Computed values

GGA-PBEsol predicts that SrRuGe3 [I4mm] has a cell volume V (10 atoms) of 198.5 Å³ and a volume per atom of 19.85 Å³. PET-OMat-S+D3(BJ) (machine-learned potential) gives GeSbSe3 [R-3] a cell volume V (hexagonal axes, 30 atoms) of 779.3 Å³. r²SCAN gives Mg2Pd4CdTl [Pbam] a cell volume V (Z = 2) of 271.0 Å³ and a volume per atom of 16.94 Å³. MACE-MPA-0 (machine-learned potential) gives Fe4Co2Al3Si3 [Imm2] a cell volume V (24 atoms) of 259.0 Å³. PET-MAD-S 1.6 (machine-learned potential) gives BAlAsSb [P3m1] a cell volume V of 83.16 Å³, a number of atoms in the cell of 4 and a volume per atom of 20.79 Å³. r²SCAN predicts that Na2MgSiSe4 [I-42m] has a cell volume V of 374.1 Å³ and a number of formula units Z of 2. MACE-MPA-0 (machine-learned potential) gives CoPt2NiSi4 [Pm] a cell volume V of 108.4 Å³ and a number of atoms in the cell of 8. GGA-PBEsol predicts that VTi2SiC4 [P3m1] has a cell volume V (8 atoms) of 93.94 Å³ and a volume per atom of 11.74 Å³. DFT-LDA predicts that HfSSe [P3m1] has a cell volume V (3 atoms) of 66.10 Å³. r²SCAN gives CrRu3 [Pmmn] a cell volume V of 104.2 Å³ and a number of formula units Z of 2. PET-OMAD-S (machine-learned potential) predicts that LiAlSe2 [I-42d] has a cell volume V of 366.2 Å³, a number of formula units Z of 4 and a volume per atom of 22.89 Å³. GGA-PBEsol predicts that Nb4AuGaC2 [P-6m2] has a cell volume V (8 atoms) of 115.3 Å³. r²SCAN gives SrRhAl4Si2 [P4/mmm] a cell volume V (8 atoms) of 146.7 Å³. r²SCAN predicts that InGaTeO6 [P-31c] has a cell volume V (Z = 2) of 205.6 Å³. MACE-MPA-0 (machine-learned potential) predicts that AgZn2BO4 [I222] has a cell volume V of 174.0 Å³ and a number of formula units Z of 2. DFT-LDA gives CaGa2 [R-3m] a cell volume V (hexagonal axes, 18 atoms) of 414.1 Å³ and a volume per atom of 23.00 Å³. r²SCAN gives Zn5SeTe4 [R3m] a cell volume V (hexagonal axes) of 821.5 Å³, a number of formula units Z of 3 and a volume per atom of 27.38 Å³. r2SCAN+rVV10 gives CaMnRhAsP [Imm2] a cell volume V of 162.1 Å³ and a number of formula units Z of 2. r²SCAN gives NbMo2Al [Fm-3m] a cell volume V of 254.4 Å³ and a number of atoms in the cell of 16. PET-OMat-S (machine-learned potential) gives Mo4MnPtNi2 [P4/mmm] a cell volume V (Z = 1) of 109.7 Å³. r2SCAN+rVV10 predicts that Ga4Sb3As [P63mc] has a cell volume V (16 atoms) of 430.4 Å³. TM gives MoPt5 [P-62m] a cell volume V of 90.34 Å³ and a number of atoms in the cell of 6. PET-MAD-S 1.6+D3(BJ) (machine-learned potential) predicts that layered hexagonal aluminum nitride has a cell volume V (4 atoms) of 38.75 Å³. GGA-PBEsol gives Na3Zr3In2C2 [P-4m2] a cell volume V (Z = 1) of 194.7 Å³. r2SCAN+rVV10 predicts that sodium tetrachlorobismuthate (NaBiCl4) [I41/a] has a cell volume V of 610.1 Å³ and a number of atoms in the cell of 24. r²SCAN gives PtAu2F8 [P21/c] a cell volume V (Z = 2) of 300.7 Å³. r²SCAN predicts that Al3PAsSb [P3m1] has a cell volume V (Z = 1) of 144.7 Å³ and a volume per atom of 24.11 Å³. r2SCAN+rVV10 predicts that chlorotrifluorosilane (SiClF3) [P21/c] has a cell volume V of 352.4 Å³, a number of formula units Z of 4 and a volume per atom of 17.62 Å³. rev-vdW-DF2 predicts that SnSSe [P63mc] has a cell volume V (Z = 2) of 148.7 Å³ and a volume per atom of 24.79 Å³. vdW-DF3-opt1 gives nevskite (bismuth monoselenide) [P-3m1] a cell volume V (Z = 6) of 351.3 Å³. HSE12s predicts that AuCu2 [C2/m] has a cell volume V of 168.9 Å³ and a number of formula units Z of 4. PET-MAD-S 1.6 (machine-learned potential) predicts that Hg3S2Te [P3m1] has a cell volume V of 174.4 Å³ and a number of formula units Z of 1.